With DFT (PBEsol), we obtain for Hf2PdZn2 [I4/mmm] a unit cell volume of 166.0 Å³, a number of formula units Z of 2 and a volume per atom of 16.60 Å³.

Calculations on TaIr6Ni2 [C2/m] with MACE-MPA-0 (machine-learned potential) yield a unit cell volume of 252.7 Å³ and a number of formula units Z of 2.